{"compound": "Ba6Co5O15", "space_group": "P1", "method": "r2SCAN+U shifted to the HSE06 gap", "principal refractive index at 589 nm (37° from a)": 2.29, "real part of the refractive index at 589 nm with the electric field 45° off the b axis": 2.29, "real part of the refractive index at 589 nm with the electric field 51° off the b axis": 2.61}